Calculated properties

* Sc₂GaF₉ (P3̄m1): r2SCAN energy above hull 5 meV/atom, cohesive energy 5.37 eV/atom, density 2.99 g/cm³